Computed values

ordered W0.125Mo0.875N (P3m1) | GGA-PBEsol | unit-cell volume (16 atoms): 157.5 Å³
Rh2Ti2AsP (P-4m2) | HSEsol | unit-cell volume: 93.76 Å³ | number of formula units Z: 1
β-Ta (P42/mnm) | PET-OMAD-S (machine-learned potential) | unit-cell volume: 539.9 Å³ | number of atoms in the cell: 30
Ag2CdSnSe3S (Pm) | r²SCAN | unit-cell volume: 218.2 Å³ | number of atoms in the cell: 8
MoRe2O9 (Cmmm) | GGA-PBE | unit-cell volume: 361.8 Å³ | number of atoms in the cell: 24
VBPO (P4/nmm) | r²SCAN | unit-cell volume (Z = 2): 100.1 Å³
AlZnHf4N2 (P-6m2) | SevenNet-0 (machine-learned potential) | unit-cell volume (8 atoms): 126.3 Å³
half-Heusler MnIrSb (F-43m) | r²SCAN | unit-cell volume: 228.6 Å³ | number of formula units Z: 4
ScAsS3 (P21/m) | r2SCAN+rVV10 | unit-cell volume (Z = 2): 212.8 Å³ | volume per atom: 21.28 Å³
NiIrMo2 (Pmmm) | GGA-PBEsol | unit-cell volume (Z = 1): 54.84 Å³
Ca2Cs2H2Cl3F (Cmme) | GGA-PBEsol | unit-cell volume (Z = 4): 994.1 Å³
LiNaSi10O21 (P-1) | r2SCAN+rVV10 | unit-cell volume (Z = 2): 862.6 Å³